Computed values

r2SCAN with HSE06 band edges predicts that Sb vacancy in LaSb5O12 (R-3m) (site 6c at 0 0 0.35, in the growth that favours it most) has a formation energy with Fermi level at valence band top (charge +2) of 3.37 eV, a formation energy with Fermi level at valence band top (charge +1) of 3.83 eV, a formation energy with Fermi level at valence band top (charge 0) of 4.95 eV, a formation energy with Fermi level at valence band top (charge -1) of 7.37 eV, a formation energy with Fermi level at valence band top (charge -2) of 9.91 eV and a formation energy with Fermi level at valence band top (charge -3) of 11.84 eV.
r²SCAN predicts that RbCrO₃Cl(101̄) surface (P2₁/c, No. 14) (outermost layer Cl, subsurface half a plane of O, Cr (out of CrO), Rb (out of RbO), O (out of RbO), O (out of CrO), Cl, half a plane of O and CrO) has a filled surface states above valence top of 0.45 eV and a tensile surface stress averaged over directions of 0.1 N/m.
r2SCAN+rVV10 predicts that C₁₃H₁₆ClN₃O₂S (P1̄, No. 2) has an electron effective mass of 11.00 m_e.
r²SCAN gives Zn15CrHf16O48 (P1) a shear modulus of 77 GPa and a Young's modulus of 206 GPa.
r²SCAN predicts that MgZr4Rh (P4/mmm) has a states at the Fermi level per eV per atom of its element (Zr 4d) of 0.69 and a states at the Fermi level per eV per atom of its element (Rh 4d) of 0.49.
r²SCAN gives Ga2Sn (I4/mmm) a formation energy of 0.20 eV/atom.
r2SCAN+rVV10 predicts that LaYAg2Bi4 (P4mm) has a states at Fermi level with spin-orbit coupling of 0.30 per eV per atom.
HSE predicts that Mg₃GeS₄ (I4̄2m, No. 121) (on the lattice of Mg3GeSe4) has a theoretical band gap of 2.43 eV.